{"formula": "AlN (0001)A (P63mc) on top of LiRhO2 (0001) (R-3m)", "xc": "r2SCAN+rVV10 with HSE06 band edges", "VBO (AlN relative to LiRhO2) [eV]": 1.22, "CBO (AlN relative to LiRhO2) [eV]": 3.48}
{"formula": "MgO (100) (Fm-3m) on top of GaN (100) (F-43m)", "xc": "r2SCAN+rVV10 with HSE06 band edges", "VBO (MgO relative to GaN) [eV]": -1.91, "CBO (MgO relative to GaN) [eV]": 1.78, "observed": "the interface of GaN with MgO: conduction band offset 3.2 eV (MgO's edge is the higher, MBE film, XPS); the interface of MgO with GaN: valence band offset 1.06 eV (in size, (0001) face, MgO on GaN(0001), photoemission)"}
{"formula": "CeO2 (111) (Fm-3m) on top of Ge (111) (Fd-3m)", "xc": "r2SCAN+rVV10 with HSE06 band edges", "VBO (CeO2 relative to Ge) [eV]": -2.06, "CBO (CeO2 relative to Ge) [eV]": 0.750}
{"formula": "Na3P (0001) (P63/mmc) on top of Zn2PN3 (100) (Cmc21)", "xc": "r2SCAN+rVV10 with HSE06 band edges", "VBO (Na3P relative to Zn2PN3) [eV]": 1.59, "CBO (Na3P relative to Zn2PN3) [eV]": -1.46}
{"formula": "Ba2NF (10-11) (R-3m) on top of BaGeF6 (01-12) (R-3m)", "xc": "r2SCAN+rVV10 with HSE06 band edges", "VBO (Ba2NF relative to BaGeF6) [eV]": 6.71, "CBO (Ba2NF relative to BaGeF6) [eV]": -0.01}
{"formula": "P63mc GaN(11-20) on Fd-3m Si(110), fit 2", "xc": "r2SCAN+rVV10 with HSE06 band edges", "VBO (GaN relative to Si) [eV]": -1.68, "CBO (GaN relative to Si) [eV]": 0.402, "observed": "the interface of GaN with Si: valence band offset 1.8 eV (in size), conduction band offset 0.5 eV (in size)"}
{"formula": "Si3N4 (10-10) (P31c) on top of BN (110) (F-43m)", "xc": "r2SCAN+rVV10 with HSE06 band edges", "VBO (Si3N4 relative to BN) [eV]": 0.35, "CBO (Si3N4 relative to BN) [eV]": 0.70}
{"formula": "BiAlO3 (11-20) (R3c) on top of PbS (110) (Fm-3m)", "xc": "r2SCAN+rVV10 with HSE06 band edges", "VBO (BiAlO3 relative to PbS) [eV]": -2.10}
{"formula": "KF (100) (Fm-3m) on top of LaGaO3 (100) (Pnma)", "xc": "r2SCAN+rVV10 with HSE06 band edges", "VBO (KF relative to LaGaO3) [eV]": -2.23, "CBO (KF relative to LaGaO3) [eV]": 0.669}
{"formula": "SiC (110) (F-43m) on top of ZnF2 (110) (P42/mnm)", "xc": "r2SCAN+rVV10 with HSE06 band edges", "VBO (SiC relative to ZnF2) [eV]": 3.96, "CBO (SiC relative to ZnF2) [eV]": 0.03}
{"formula": "MgSe (100) (Fm-3m) on top of LaTaO4 (100) (P21/c)", "xc": "r2SCAN+rVV10 with HSE06 band edges", "VBO (MgSe relative to LaTaO4) [eV]": 2.97, "CBO (MgSe relative to LaTaO4) [eV]": 0.50}
{"formula": "GaP (100) (F-43m) on top of Ga2AsP (001) (P-4m2) [zincblende (100)], coincidence cell 4", "xc": "r2SCAN+rVV10 with HSE06 band edges", "remark": "not checked against measurements", "VBO (GaP relative to Ga2AsP) [eV]": -0.33, "CBO (GaP relative to Ga2AsP) [eV]": 0.12}
{"formula": "Gd2Ti2O7 (110) (Fd-3m) on top of KZnF3 (110) (Pm-3m)", "xc": "r2SCAN+rVV10 with HSE06 band edges", "remark": "4f levels left out", "VBO (Gd2Ti2O7 relative to KZnF3) [eV]": 2.08, "CBO (Gd2Ti2O7 relative to KZnF3) [eV]": 0.189}
{"formula": "GeTe (100) (Fm-3m) on top of PbF4 (001) (I4/mmm)", "xc": "r2SCAN+rVV10 with HSE06 band edges", "VBO (GeTe relative to PbF4) [eV]": 3.94, "CBO (GeTe relative to PbF4) [eV]": 0.47}
{"formula": "MgTiO3 (0001) (R-3) on top of MnTiO3 (0001) (R-3)", "xc": "r2SCAN+rVV10 with HSE06 band edges", "VBO (MgTiO3 relative to MnTiO3) [eV]": -1.79, "CBO (MgTiO3 relative to MnTiO3) [eV]": 0.123}
{"formula": "Bi2Ti4O11 (100) (C2/c) on top of SnSb2Te4 (0001) (R-3m)", "xc": "r2SCAN+rVV10 with HSE06 band edges", "VBO (Bi2Ti4O11 relative to SnSb2Te4) [eV]": -2.18, "CBO (Bi2Ti4O11 relative to SnSb2Te4) [eV]": 1.16}